{"compound": "Sc2NbC3", "space_group": "Immm", "method": "r²SCAN", "shear modulus of elasticity [GPa]": 139, "elastic modulus [GPa]": 341}
{"compound": "AlVO4 (aluminum orthovanadate)", "space_group": "#216", "system": "under biaxial strain of -1% in the (001) plane", "method": "DD-RSH-CAM", "computed Eg^dir [eV]": 8.490}
{"compound": "HfCo4Al", "space_group": "F-43m", "method": "r2SCAN+SOC", "orbital moment of Hf for a-axis magnetisation [Bohr magnetons]": -0.021, "orbital moment of Co for a-axis magnetisation [Bohr magnetons]": 0.078}
{"compound": "CrBAsO", "space_group": "Pmc21", "method": "r²SCAN", "volume [A^3/atom]": 12}
{"compound": "Sr3AlN3", "space_group": "P63/m", "method": "HSE", "computed E_gap [eV]": 1.4}
{"compound": "Ni9Sn2Sb", "space_group": "P4/mmm", "method": "r²SCAN", "volume [A^3/atom]": 13}
{"compound": "Pt3Ni3Zn2", "space_group": "Pmmm", "method": "GGA-PBEsol", "minimum optical phonon frequency ω_min at the Γ point (imaginary modes negative) [1/cm]": 82.76}
{"compound": "GdKRb2Cl6", "space_group": "#225", "method": "r2SCAN+rVV10", "magnetic moment on the gadolinium atom [Bohr magnetons]": 6.94}
{"compound": "Pt2B", "space_group": "#194", "method": "r²SCAN", "D(EF) [per eV per atom]": 0.60}
{"compound": "Sr2Fe2Bi2N", "space_group": "C2/m", "method": "HSE", "remark": "not the ground state", "spin polarization P close to the Fermi level [%]": 3.85, "highest spin magnetic moment among all atomic sites [Bohr magnetons]": 2.896}
{"compound": "ScYSb", "space_group": "#129", "method": "r²SCAN", "B0 [GPa]": 73}
{"compound": "VBiMg2O6", "space_group": "#63", "system": "sulfur replacing oxygen (S_O) (4-fold site), 1/24 substitution", "method": "HSE", "computed widest gap in the density of states around EF [eV]": 4.176, "computed HOMO-LUMO gap [eV]": 4.176}